crystal & symmetry & case & method & result \\
\hline
Cs2Rb3IO6 & C2/m & - & r2SCAN & calculated bandgap 2.38 eV \\
Sr2MgAl & Fm-3m, cubic & - & r2SCAN & reflectivity at 450 nm 64 %; reflectivity at 550 nm 67 %; reflectivity at 633 nm 59 %; reflectivity at 650 nm 58 % \\
InAsS3 & Cmc21 & interstitial Ag & r2SCAN+rVV10, against HSE06's band edges & donor ionization energy ΔED from the conduction band edge 0.21 eV; acceptor CTL w.r.t. VBM 1.29 eV; depth of the defect's deepest level from the nearer band edge 0.21 eV \\
KFeCrS3 & P2_1/m, monoclinic & - & r2SCAN & formation energy from the elements -1.05 eV atom⁻¹ \\